Computed values

## Cr2GeC MAX phase
optB88-vdW results
elastic constant C33: 325 GPa
elastic constant C44: 99.2 GPa
elastic constant C66: 73.2 GPa

## Sc12MoC7 in R-3
r2SCAN results
wavelength (dip in reflectance): 410 nm
reflectance (dip in reflectance): 30 %

## LaCuAuSn2 in P4/nmm
r2SCAN results
states at Fermi level with spin-orbit coupling: 0.37 per eV per atom

## MgCdTeSe in I212121
r²SCAN+SOC results
undoped Seebeck coefficient (900 K): -630 μV/K